First-principles data

formula & space group & case & functional & result \\
\hline
ScMn4Ge6 & I-42m & - & DFT-r2SCAN & net moment 0.00 μB/atom \\
MoRu$_{3}$ & No. 187 & - & DFT-r2SCAN & plasma energy 7.1 eV; root mean square Fermi speed 0.53 ×10⁶ m/s; coupling weighted logarithmic mean phonon energy 19 meV; coupling weighted root mean square phonon energy 21 meV; lambda times mean square phonon energy 360 meV²; phonon energy below which half of lambda lies 20 meV \\
K$_{2}$Hg$_{2}$(SO$_{3}$)Cl$_{4}$ & No. 11 & - & DFT-r2SCAN & elastic constant (C44) 4.7 GPa; elastic constant (C55) 7.2 GPa; elastic constant (C66) 6.9 GPa; elastic constant (C15) 2.0 GPa; elastic constant (C25) 0.6 GPa; elastic constant (C35) 1.3 GPa \\
LiVO$_{2}$(TeO$_{3}$) & No. 19 & Li-on-Te antisite & DD-RSH-CAM & transition level above valence band (+1/-1) 2.34 eV; transition level below conduction band (+1/-1) 2.90 eV; transition level above valence band (-1/-3) 2.82 eV; transition level below conduction band (-1/-3) 2.42 eV \\